Simulation summary

cubic zinc thioaluminate (Fd-3m) / DD-RSH-CAM with spin-orbit coupling / theoretical DD-RSH-CAM E_g(min. direct) − E_g(fundamental) 0.00 eV
monoclinic BaPb(CO3)2 (Pm) / DD-RSH-CAM with spin-orbit coupling / theoretical DD-RSH-CAM E_g(min. direct) − E_g(fundamental) 0.27 eV
tetragonal SnMoO4 (I4_1/a) / DD-RSH-CAM with spin-orbit coupling / theoretical DD-RSH-CAM E_g(min. direct) − E_g(fundamental) 0.21 eV
Tl2AgScCl6 (C2/m) / DD-RSH-CAM with spin-orbit coupling / theoretical DD-RSH-CAM E_g(min. direct) − E_g(fundamental) 0.13 eV
orthorhombic KSrI3 (Cmcm) / DD-RSH-CAM with spin-orbit coupling / theoretical DD-RSH-CAM E_g(min. direct) − E_g(fundamental) 0.17 eV
tetragonal K2BeGeSe4 (I-42m) / DD-RSH-CAM with spin-orbit coupling / theoretical DD-RSH-CAM E_g(min. direct) − E_g(fundamental) 0.36 eV
tetragonal CdInAlTe4 (I-4) / DD-RSH-CAM with spin-orbit coupling / theoretical DD-RSH-CAM E_g(min. direct) − E_g(fundamental) 0.00 eV
double perovskite Cs2NaBiBr6 / DD-RSH-CAM with spin-orbit coupling / theoretical DD-RSH-CAM E_g(min. direct) − E_g(fundamental) 0.31 eV
orthorhombic CaBeC (Pnma) / DD-RSH-CAM / theoretical DD-RSH-CAM E_g(min. direct) − E_g(fundamental) 0.04 eV
rhombohedral potassium iodate / DD-RSH-CAM with spin-orbit coupling / theoretical DD-RSH-CAM E_g(min. direct) − E_g(fundamental) 0.00 eV
delafossite SmCuO2 / DD-RSH-CAM (remark: 4f levels left out) / theoretical DD-RSH-CAM E_g(min. direct) − E_g(fundamental) 0.12 eV
MgZnSeS (P3m1) / DD-RSH-CAM with spin-orbit coupling / theoretical DD-RSH-CAM E_g(min. direct) − E_g(fundamental) 0.00 eV